| Compound | Space group | System | measured | Method | Remark | Result |
|---|---|---|---|---|---|---|
| LiIn2Al2As3Se2 | I-4m2 | - | - | r²SCAN+rVV10 | - | mass per unit volume 4.49 g/cc; energy above the convex hull of competing phases 49 meV atom⁻¹; cohesive energy 3.61 eV atom⁻¹ |
| CeRh6Si4 | P-6m2 | - | - | DFT (r2SCAN) | - | mass per unit volume 9.05 g/cc |
| amorphous La41Ti32Hf27 oxide | - | - | - | r²SCAN+rVV10 | a learned potential made the glass | dens. 6.38 g/cc |
| WRh3As5 | C2/m | - | - | r²SCAN+rVV10 | - | mass per unit volume 9.38 g/cc; energy above the convex hull of competing phases 164 meV atom⁻¹; cohesive energy 4.92 eV atom⁻¹; electronic density of states at the Fermi level N(E_F) 0.36 per eV per atom |
| amorphous Ni50B38Ta12 | - | - | - | DFT (r2SCAN) | a learned potential made the glass | dens. 9.54 g/cc |
| amorphous SiMgON (30.3 at.% Si, 13.6 at.% Mg, 20.2 at.% O and 35.9 at.% N) | - | - | - | r²SCAN+rVV10 | a learned potential made the glass | dens. 2.90 g/cc |
| V6GaGe | Pm-3 | - | - | DFT (r2SCAN) | - | mass per unit volume 6.86 g/cc |
| GdInO2 | C2/c | - | - | DFT (r2SCAN) | - | mass per unit volume 7.43 g/cc; energy above the convex hull of competing phases 362 meV atom⁻¹; cohesive energy 5.38 eV atom⁻¹ |
| ZnMn2O6 | P-31m | - | - | r²SCAN+U+rVV10 | - | mass per unit volume 5.19 g/cc; electronic density of states at the Fermi level N(E_F) 0.263 per eV per atom |
| Fe4CoGa2 | R-3m | - | - | DFT (r2SCAN) | - | mass per unit volume 8.26 g/cc; energy above the convex hull of competing phases 64 meV atom⁻¹; cohesive energy 4.25 eV atom⁻¹; electronic density of states at the Fermi level N(E_F) 0.61 per eV per atom |
| Fe–Zr–B glass (76 at.% Fe, 8 at.% Zr and 16 at.% B) | - | - | - | DFT (r2SCAN) | a learned potential made the glass | dens. 7.29 g/cc |
| ScAuAl | P-62c | +0.8% biaxial strain in the (10-10) plane | - | DFT (PBEsol) | - | mass per unit volume 8.146 g/cc; avg. NN distance r_NN 2.706 Å; lattice strain Δd/d_0 of the (10-10) planes -0.706 % |
| PbAg2AlSe4 | I222 | - | - | DFT (PBEsol) | - | mass per unit volume 6.771 g/cc; avg. NN distance r_NN 2.535 Å; a 6.971 Å; cell length b 7.051 Å; unit cell dimension c 7.642 Å; mean bond length between the Pb site and its 8 nearest neighbours 3.218 Å |
| Ni3Si2 | P-3m1 | - | Ni3Si2 (orthorhombic, Cmc21): density 6.71 g/cm³ (calculated from X-ray lattice constants) | DFT (r2SCAN) | - | mass per unit volume 6.55 g/cc; cohesive energy 5.03 eV atom⁻¹; electronic density of states at the Fermi level N(E_F) 0.599 per eV per atom |
| Sc6WN8 | Fm-3m | - | - | DFT (LDA) | - | mass per unit volume 5.53 g/cc; energy above the convex hull of competing phases 57 meV atom⁻¹ |
| AuSi7(P2O7)8 | P-1 | - | - | DFT (r2SCAN) | - | mass per unit volume 3.17 g/cc; energy above the convex hull of competing phases 27 meV atom⁻¹; cohesive energy 5.46 eV atom⁻¹ |
| amorphous aluminum boron oxide (Al0.51B0.49O1.5) | - | - | - | r²SCAN+rVV10 | a learned potential made the glass | mass density ρ_m 2.520 g/cc; tensile modulus 78.902 GPa; average cation coordination number 3.825; bond length (mean) 1.637 Å; energy of formation -2.862 eV atom⁻¹ |
| InAsS3 | Cm | - | - | rev-vdW-DF2 | - | mass per unit volume 4.37 g/cc; energy above the convex hull of competing phases 8 meV atom⁻¹ |
| Mg4Pd3Zn | R-3m | - | - | DFT (r2SCAN) | - | mass per unit volume 6.231 g/cc; avg. NN distance r_NN 2.728 Å; a 4.486 Å; unit cell dimension c 22.11 Å; mean bond length between the Zn site and its 8 nearest neighbours 2.778 Å |
| YCr2Si2 | I4/mmm | - | - | DFT (r2SCAN) | - | mass per unit volume 4.88 g/cc; energy above the convex hull of competing phases -89 meV atom⁻¹; cohesive energy 4.65 eV atom⁻¹; electronic density of states at the Fermi level N(E_F) 0.43 per eV per atom |
| Fe–Ni–Hf glass (46 at.% Fe, 38 at.% Ni and 16 at.% Hf) | - | - | - | DFT (r2SCAN) | a learned potential made the glass | dens. 9.85 g/cc |
| MoMnAs2 | Pmn2_1 | - | - | DFT (r2SCAN) | - | mass per unit volume 7.75 g/cc; energy above the convex hull of competing phases 34 meV atom⁻¹; cohesive energy 3.99 eV atom⁻¹; electronic density of states at the Fermi level N(E_F) 0.25 per eV per atom |
| PuMg7B16 | P6/mmm | - | - | DFT (r2SCAN) | - | mass per unit volume 4.08 g/cc; energy above the convex hull of competing phases 65 meV atom⁻¹; cohesive energy 4.96 eV atom⁻¹; electronic density of states at the Fermi level N(E_F) 0.22 per eV per atom |
| LiHfPtTl | F-43m | - | - | DFT (r2SCAN) | - | mass per unit volume 14.09 g/cc; avg. NN distance r_NN 2.819 Å; a 6.509 Å; mean bond length between the Tl site and its 8 nearest neighbours 2.819 Å |
| In2B | Immm | - | - | DFT (r2SCAN) | - | mass per unit volume 6.51 g/cc; energy above the convex hull of competing phases 148 meV atom⁻¹; cohesive energy 3.51 eV atom⁻¹; electronic density of states at the Fermi level N(E_F) 0.34 per eV per atom |
| CsTiF5 | Pnma | - | - | r²SCAN+rVV10 | - | mass per unit volume 3.83 g/cc; energy above the convex hull of competing phases -6 meV atom⁻¹; cohesive energy 5.10 eV atom⁻¹ |
| Mg0.5Mn0.5V2O4 | I41/a | random alloy | - | r²SCAN+U | - | mass per unit volume 4.47 g/cc; relative volume deviation from Vegard's law 0.1 % |
| SrAlSn | P-6m2 | - | - | DFT (r2SCAN) | - | mass per unit volume 4.42 g/cc |
| amorphous Al-Y-Sc-O (cation ratio Al:Y:Sc = 80:12:8) | - | - | - | r²SCAN+rVV10 | a learned potential made the glass | mass density ρ_m 3.588 g/cc; tensile modulus 146.812 GPa; average cation coordination number 5.017; bond length (mean) 1.928 Å; energy of formation -3.351 eV atom⁻¹ |
| Ti4GeN3 | R-3m | - | - | DFT (PBEsol) | - | mass per unit volume 5.79 g/cc; energy above the convex hull of competing phases 39 meV atom⁻¹; electronic density of states at the Fermi level N(E_F) 0.55 per eV per atom |
| HgGe2Bi2 | P2_1/m | - | - | r²SCAN+rVV10 | - | mass per unit volume 8.94 g/cc; energy above the convex hull of competing phases 53 meV atom⁻¹; cohesive energy 2.74 eV atom⁻¹; electronic density of states at the Fermi level N(E_F) 0.21 per eV per atom |
| WReS4 | P-6m2 | - | - | r²SCAN+D3(BJ) | - | mass per unit volume 7.686 g/cc; avg. NN distance r_NN 2.395 Å; a 3.196 Å; unit cell dimension c 12.17 Å; mean bond length between the Re site and its 6 nearest neighbours 2.378 Å |